Calculated properties

In3P2As (P-3m1), +0.5% uniaxial strain along [0001] | DFT-HSE06 | electronic DOS in a window of about ±0.2 eV centered on the Fermi energy: 0.363 states/eV per atom
La2YZrO (P4/mmm) | r²SCAN+rVV10 | N_5d(E_F) of La in states/(eV·La atom): 0.64 | N_4f(E_F) of La in states/(eV·La atom): 0.083 | N_4d(E_F) of Y in states/(eV·Y atom): 0.43 | N_4d(E_F) of Zr in states/(eV·Zr atom): 0.95 | N_2p(E_F) of O in states/(eV·O atom): 0.011